Q: What does derived from G0W0 from HSE06 give for Cs4WS5 (P21) (start: HSE06)?
A: The G0W0 correction to the HSE06 band gap is 1.09 eV.